## ScAlN2 (P3m1), -0.8% biaxial strain in the (0001) plane
r2SCAN results
perpendicular strain ε⊥ along the (0001) normal: 0.832 %

## CaScLi2Ga2 (#164), +4.5% equibiaxial strain in (0001)
r2SCAN results
perpendicular strain ε⊥ along the (0001) normal: -2.014 %